Computed values

* CrB-type GaLa, (100) surface plane, 4.5-Å-thick slab: r2SCAN meta-GGA workfunction 2.67 eV